{"formula": "Ba7ScW8O32", "sg": "I-4", "case": "(100) surface", "xc": "r2SCAN meta-GGA", "surface energy γ [J m-2]": 0.80}
{"formula": "Zn11 Zr1", "sg": "I4_1/amd, tetragonal", "xc": "r2SCAN meta-GGA", "magnetic moment per atom [Bohr magnetons per atom]": 0.00}
{"formula": "bismuth(III) telluride (Bi2Te3)", "sg": "P2_1/m, monoclinic", "xc": "r2SCAN meta-GGA", "mean first-shell distance at the Te site [Å]": 3.173}
{"formula": "ordered RhSn1.5Si0.5", "sg": "Fmm2, orthorhombic", "xc": "WC", "density of states N(E) averaged over approximately E_F ± 0.2 eV [states/eV per atom]": 0.398}
{"formula": "Ge1 O5 Pb3", "sg": "P2_1, monoclinic", "xc": "r2SCAN meta-GGA", "electron Fröhlich coupling constant": 2.72, "electron-polaron binding energy E_b [meV]": 116, "m*_pol (electron) [m0]": 1.6, "Fröhlich coupling constant α for holes": 3.70, "hole polaron binding energy [meV]": 161, "m_pol (holes) [m0]": 4.5}
{"formula": "Au4In2SnSb", "sg": "I4/mmm", "case": "Pb substituting for Sn, 1 in 4", "xc": "SOGGA", "density of states N(E) averaged over approximately E_F ± 0.4 eV [states/eV per atom]": 0.408}
{"formula": "CaIn2Se4", "sg": "Fddd", "case": "(210) surface", "xc": "r²SCAN+rVV10", "surface energy γ [J m-2]": 0.49}
{"formula": "Ir1 Mn1 Ru1 V1", "sg": "F-43m, cubic", "xc": "r2SCAN meta-GGA", "logarithmic derivative of the magnetic moment with respect to volume": 0.51, "K [GPa]": 245}
{"formula": "Ca5Al4", "sg": "C2/m", "xc": "r2SCAN meta-GGA", "shear modulus G [GPa]": 20.1, "elastic modulus [GPa]": 50.3, "Poisson's ratio": 0.25, "ρ [g/cm³]": 1.93, "K [GPa]": 32.6, "universal anisotropy index (5G_V/G_R + K_V/K_R − 6)": 0.98}
{"formula": "B2 YbCd", "xc": "r2SCAN meta-GGA", "calculated E_g [eV]": 0.00}
{"formula": "double perovskite barium indium tantalate", "case": "antisite Ta on the In sublattice", "xc": "r²SCAN with HSE06 band edges", "remark": "further charges may be stable", "E(+2/+1) - E_VBM [eV]": 4.69, "E_CBM - E(+2/+1) [eV]": 1.19, "E(+1/0) - E_VBM [eV]": 4.74, "E_CBM - E(+1/0) [eV]": 1.14, "E(0/-1) - E_VBM [eV]": 4.78, "E_CBM - E(0/-1) [eV]": 1.10}
{"formula": "Ag1 Au2 O4", "sg": "I4_1/a, tetragonal", "case": "evaluated at temperature T = 300 K", "xc": "r2SCAN meta-GGA", "median mean free path of heat-carrying phonons [nm]": 77, "median group velocity of heat-carrying phonons [km s⁻¹]": 2.1, "median phonon lifetime (heat-carrying modes) [ps]": 37}
{"formula": "Ag3 Cu2 La2", "sg": "C2/m, monoclinic", "xc": "r2SCAN meta-GGA", "L* value": 80, "a* value": -2, "CIELAB b* (+ yellow, − blue)": 7, "C* (CIELAB color)": 7}
{"formula": "Cu1 Sc1 Se3 Sr1", "sg": "P2_1/m, monoclinic", "xc": "r2SCAN meta-GGA", "hole effective mass along the b axis [m0]": 0.38, "effective mass of holes at an angle of 11° to [101] [m0]": 2.8, "effective mass of holes at an angle of 6° to [10−1] [m0]": 17}
{"formula": "Ca1 Ge2 Rh2 Sr1", "sg": "P4mm, tetragonal", "xc": "r2SCAN meta-GGA", "interband contribution to ε_2 at 0.5 eV": 20, "interband contribution to ε_2 at 0.75 eV": 20, "interband contribution to ε_2 at 1 eV": 20, "interband contribution to ε_2 at 1.25 eV": 17, "interband contribution to ε_2 at 1.5 eV": 15, "interband contribution to ε_2 at 2 eV": 17}
{"formula": "Zr4V2W3Re3", "sg": "R-3m", "xc": "r2SCAN meta-GGA", "ρ [g/cm³]": 12.43, "energy relative to competing phases [meV/atom]": 25, "crystal binding energy relative to isolated atoms [eV per atom]": 6.85, "electronic density of states at the Fermi level N(E_F) [per eV per atom]": 0.49}
{"formula": "O6 Pu1 Rb2 Y1", "sg": "Fm-3m, cubic", "xc": "r2SCAN meta-GGA", "root-mean-square displacement of Rb along one axis at 0 K [Å]": 0.044, "root-mean-square displacement of Y along one axis at 0 K [Å]": 0.035, "root-mean-square displacement of Pu along one axis at 0 K [Å]": 0.024, "root-mean-square displacement of O along one axis at 0 K [Å]": 0.062}
{"formula": "Ba4Ir", "sg": "I41/amd", "xc": "r2SCAN meta-GGA", "total spin moment M_spin with spin–orbit coupling (SOC) [μB per formula unit]": 0.30}
{"formula": "Mg3MnTe4", "sg": "Pmn21", "xc": "r²SCAN+rVV10", "K/G": 3.21, "longitudinal sound velocity v_L [km s⁻¹]": 3.73, "v_t [km s⁻¹]": 1.75, "Debye sound velocity v_D [km s⁻¹]": 1.97, "characteristic Debye temperature Θ [K]": 183, "minimum lattice thermal conductivity κ_min [W m⁻¹ K⁻¹]": 0.39}
{"formula": "Ca2 Hf1 N4 V1", "sg": "P2/m, monoclinic", "xc": "DFT (PBEsol)", "incompressibility [GPa]": 190}
{"formula": "F12 K4 Si1 Ti1", "sg": "P-3m1, trigonal", "xc": "r2SCAN meta-GGA", "ΔE_f [eV per atom]": -3.47}
{"formula": "F5 Mg1 Mo1", "sg": "P2_1/c, monoclinic", "xc": "r²SCAN+U", "Curie temp. [K]": 2.9, "mean-field ordering temperature [K]": 8.6, "Θ_CW [K]": 8.6, "total magnon bandwidth W_mag [meV]": 3.0, "spin-wave stiffness [meV Å²]": 1.5, "magnetic exchange stiffness (A_ex) [pJ/m]": 0.02}
{"formula": "AcTeF", "sg": "P63/mmc", "xc": "r²SCAN+rVV10", "valence-band separation E_v1 − E_v2 [eV]": 0.00}
{"formula": "As2 Au2 Cs3 Rb1", "sg": "Pm, monoclinic", "xc": "DFT (PBEsol)", "incompressibility [GPa]": 18}
{"formula": "Zn2 Zr1", "sg": "P6/mmm, hexagonal", "xc": "r2SCAN meta-GGA", "average Bader volume of Zr [Å³]": 15.8, "average Bader volume of Zn [Å³]": 17.6}
{"formula": "tetragonal SnO2 (100)/trigonal SnSe2 (0001)", "xc": "r²SCAN+rVV10 with HSE06 band edges", "ΔE_v (SnO2 relative to SnSe2) [eV]": -2.05, "ΔE_c (SnO2 relative to SnSe2) [eV]": -0.47}
{"formula": "Ge1 O8 Sn1 Sr4", "sg": "C2/m, monoclinic", "xc": "DFT (PBEsol)", "ρ [g/cm³]": 5.783, "mean distance to the closest neighbouring atom [Å]": 2.081, "lattice constant a [Å]": 12.42, "b-axis lattice constant [Å]": 5.567, "lattice parameter c [Å]": 5.564, "∠(a, c) of the conventional cell [deg]": 90.00}
{"formula": "monoclinic Cu2GeSe3 (010)/cubic Ge (110)", "xc": "r²SCAN+rVV10 with HSE06 band edges", "ΔE_v (Cu2GeSe3 relative to Ge) [eV]": -0.274, "ΔE_c (Cu2GeSe3 relative to Ge) [eV]": -0.461}
{"formula": "amorphous O66.67Te33.33", "case": "interstitial N atom, averaged over sites", "xc": "HSE06 hybrid DFT", "remark": "this method missed its lab check; a learned potential made the glass", "vertical transition level (-1 → 0) relative to the valence band maximum [eV]": 0.28, "energy separation from the vertical -1 → 0 level up to the conduction band edge [eV]": 3.63, "vertical transition level (-2 → -3) relative to the valence band maximum [eV]": 2.75, "energy separation from the vertical -2 → -3 level up to the conduction band edge [eV]": 1.17}
{"formula": "Au6ZnSn2", "sg": "Cmmm", "xc": "r2SCAN meta-GGA", "number of electrons in occupied 5d states per Au atom": 9.7, "centroid of the occupied Au 5d PDOS (E_F = 0) [eV]": -4.57, "number of electrons in occupied 3d states per Zn atom": 10, "centroid of the occupied Zn 3d PDOS (E_F = 0) [eV]": -7.65, "number of electrons in occupied 5s states per Sn atom": 1.7, "centroid of the occupied Sn 5s PDOS (E_F = 0) [eV]": -6.92}
{"formula": "indium gallium zinc oxide (ZnInGaO4)", "sg": "R3m, rhombohedral", "case": "Bi dopant on an In site", "xc": "HSE06 hybrid DFT", "remark": "further charges may be stable", "PL band width W(300 K) for hole capture by the 0 state [eV]": 0.55}
{"formula": "silver metaborate (AgBO2)", "sg": "Cc, monoclinic", "case": "p-type transport", "xc": "r²SCAN + spin-orbit coupling", "Seebeck coefficient α for a doping density of 1e+18/cm³ at room temperature [μV/K]": 577, "Seebeck coefficient α for a doping density of 1e+19/cm³ at room temperature [μV/K]": 380, "Seebeck coefficient α for a doping density of 1e+20/cm³ at room temperature [μV/K]": 194, "Seebeck coefficient α for a doping density of 1e+21/cm³ at room temperature [μV/K]": 46}